Computed values

Within r²SCAN+rVV10 with HSE06 band edges, cubic LiCl (100)/HfO$_2$ (001) (Pbca), fit 2 is found to have a VBO (LiCl − HfO$_2$) of 0.0159 eV and a CBO (LiCl − HfO$_2$) of 1.90 eV.
Within r²SCAN+rVV10 with HSE06 band edges, Cmcm InI(111) on I-42d CuGaSe2(110) is found to have a VBO (InI − CuGaSe$_2$) of 0.226 eV and a CBO (InI − CuGaSe$_2$) of 0.278 eV.